Simulation summary

We ran the study of adsorption in HSE06 (starting from r2SCAN's structures) on the (01-12) face of icosahedral boron arsenide (B6As) (slab: large) and found that its adsorption energy E_ads of O at the HSE06 level is 0.55 eV, its adsorption energy E_ads of S at the HSE06 level is -1.51 eV and its HSE06 adsorption energy of O relative to that of S is 2.065 eV.